Compound, Space group, Theory, Result
SrZnSn2, P21/m, r2SCAN, elastic constant (C46) 5.3 GPa
Pd5Sc, "Cmmm, no. 65", r2SCAN, mean Bader charge (Sc) 1.67 e; mean Bader charge (Pd) -0.33 e